First-principles data

| crystal | space group | theory | result |
|---|---|---|---|
| C28H38Cl2Cu2N2P2PtS2 | P-1 | r2SCAN+rVV10 | electrons per atom (filled shells, N 2p) 3.5; band centre from the valence band top (filled shells, N 2p) -4.26 eV; electrons per atom (filled shells, H 1s) 0.6; band centre from the valence band top (filled shells, H 1s) -6.05 eV; electrons per atom (filled shells, Pt 5d) 8.7; band centre from the valence band top (filled shells, Pt 5d) -2.90 eV |
| MoRhP2 | P6_3/mmc, #194 | DFT (r2SCAN) | electrons per atom (filled shells, Mo 4d) 5.4; band centre from the Fermi level (filled shells, Mo 4d) -3.38 eV; electrons per atom (filled shells, Rh 4d) 8.2; band centre from the Fermi level (filled shells, Rh 4d) -3.49 eV; electrons per atom (filled shells, P 3p) 3.4; band centre from the Fermi level (filled shells, P 3p) -4.92 eV |
| CaGaSb | Pnma, #62 | r2SCAN+rVV10 | electrons per atom (filled shells, Ga 4s) 1.5; band centre from the valence band top (filled shells, Ga 4s) -6.06 eV; electrons per atom (filled shells, Ga 4p) 2.3; band centre from the valence band top (filled shells, Ga 4p) -3.15 eV; electrons per atom (filled shells, Sb 5s) 1.5; band centre from the valence band top (filled shells, Sb 5s) -9.76 eV |
| BiInGa2S6 | C2/c, #15 | DFT (r2SCAN) | electrons per atom (filled shells, Ga 4s) 0.9; band centre from the valence band top (filled shells, Ga 4s) -7.93 eV; electrons per atom (filled shells, Ga 4p) 1.7; electrons per atom (filled shells, S 3p) 4.6; band centre from the valence band top (filled shells, S 3p) -2.46 eV |
| ScCoNiB2 | I-4m2, #119 | DFT (r2SCAN) | electrons per atom (filled shells, Sc 3d) 1.8; band centre from the Fermi level (filled shells, Sc 3d) -2.99 eV; electrons per atom (filled shells, Co 3d) 7.8; band centre from the Fermi level (filled shells, Co 3d) -2.27 eV; electrons per atom (filled shells, Ni 3d) 8.7; band centre from the Fermi level (filled shells, Ni 3d) -2.97 eV |
| Ta2MnCo | Fm-3m | DFT (r2SCAN) | electrons per atom (filled shells, Ta 5d) 4.1; band centre from the Fermi level (filled shells, Ta 5d) -2.92 eV; electrons per atom (filled shells, Mn 3d) 5.9; band centre from the Fermi level (filled shells, Mn 3d) -2.01 eV; electrons per atom (filled shells, Co 3d) 7.7; band centre from the Fermi level (filled shells, Co 3d) -2.94 eV |
| C16H10Fe2N2O5S | P-1, #2 | r2SCAN+rVV10 | electrons per atom (filled shells, C 2p) 2.6; band centre from the valence band top (filled shells, C 2p) -5.70 eV; electrons per atom (filled shells, O 2p) 4.4; band centre from the valence band top (filled shells, O 2p) -6.60 eV; electrons per atom (filled shells, S 3p) 4.2; band centre from the valence band top (filled shells, S 3p) -3.29 eV |
| C9H10N2O | P-1, #2 | r2SCAN+rVV10 | electrons per atom (filled shells, C 2p) 2.7; band centre from the valence band top (filled shells, C 2p) -5.45 eV; electrons per atom (filled shells, H 1s) 0.6; band centre from the valence band top (filled shells, H 1s) -6.05 eV; electrons per atom (filled shells, O 2p) 4.7; band centre from the valence band top (filled shells, O 2p) -3.74 eV |
| NbPtGa | P63/mmc | DFT (r2SCAN) | electrons per atom (filled shells, Ga 4p) 2.4; band centre from the Fermi level (filled shells, Ga 4p) -3.92 eV |
| Na3BiCd2O6 | C2/m, #12 | DFT (r2SCAN) | electrons per atom (filled shells, Bi 6s) 1.0; band centre from the valence band top (filled shells, Bi 6s) -8.56 eV; electrons per atom (filled shells, Bi 6p) 1.2; band centre from the valence band top (filled shells, Bi 6p) -3.48 eV; electrons per atom (filled shells, Cd 4d) 10; band centre from the valence band top (filled shells, Cd 4d) -6.27 eV |
| ZnGa7 | Fm-3m | DFT (r2SCAN) | electrons per atom (filled shells, Zn 3d) 10; band centre from the Fermi level (filled shells, Zn 3d) -7.72 eV; electrons per atom (filled shells, Ga 4s) 1.2; band centre from the Fermi level (filled shells, Ga 4s) -5.36 eV; electrons per atom (filled shells, Ga 4p) 1.9; band centre from the Fermi level (filled shells, Ga 4p) -4.57 eV |
| MgTaCoIr | F-43m, #216 | DFT (r2SCAN) | electrons per atom (filled shells, Ta 5d) 4.1; band centre from the Fermi level (filled shells, Ta 5d) -3.22 eV; electrons per atom (filled shells, Co 3d) 7.8; band centre from the Fermi level (filled shells, Co 3d) -2.34 eV; electrons per atom (filled shells, Ir 5d) 8.1; band centre from the Fermi level (filled shells, Ir 5d) -3.62 eV |
| NiPdSe3 | P2_1/m, #11 | DFT (r2SCAN) | electrons per atom (filled shells, Ni 3d) 8.8; band centre from the Fermi level (filled shells, Ni 3d) -2.18 eV; electrons per atom (filled shells, Pd 4d) 9.0; band centre from the Fermi level (filled shells, Pd 4d) -3.00 eV; electrons per atom (filled shells, Se 4p) 4.3; band centre from the Fermi level (filled shells, Se 4p) -3.95 eV |
| MgUB2O7 | Pbcm, #57 | DFT (r2SCAN) | electrons per atom (filled shells, U 6d) 1.6; band centre from the valence band top (filled shells, U 6d) -3.19 eV; electrons per atom (filled shells, U 5f) 2.5; band centre from the valence band top (filled shells, U 5f) -1.68 eV; electrons per atom (filled shells, B 2p) 1.0; band centre from the valence band top (filled shells, B 2p) -4.11 eV |
| FeSb3(PO4)6 | R3 | r2SCAN+U | electrons per atom (filled shells, Fe 3d) 5.5; band centre from the valence band top (filled shells, Fe 3d) -5.32 eV; electrons per atom (filled shells, Sb 5s) 0.6; band centre from the valence band top (filled shells, Sb 5s) -10.45 eV; electrons per atom (filled shells, Sb 5p) 1.1; band centre from the valence band top (filled shells, Sb 5p) -7.06 eV |
| C26H32Cl2N4NiO2 | P-1, #2 | r2SCAN+rVV10 | electrons per atom (filled shells, N 2p) 4.0; band centre from the valence band top (filled shells, N 2p) -6.37 eV; electrons per atom (filled shells, H 1s) 0.6; band centre from the valence band top (filled shells, H 1s) -6.65 eV; electrons per atom (filled shells, Ni 3d) 8.3; band centre from the valence band top (filled shells, Ni 3d) -1.80 eV |